{"formula": "K2ZnPo2", "sg": "Ibam", "xc": "r²SCAN+rVV10", "average QTAIM charge of K [e]": 0.79, "average QTAIM charge of Zn [e]": 0.43, "average QTAIM charge of Po [e]": -1.00}